LaReH9 (P-6m2), element: H / r²SCAN, harmonic / 1D u$_{rms}$(H) at 298 K (r2SCAN) 0.160 Å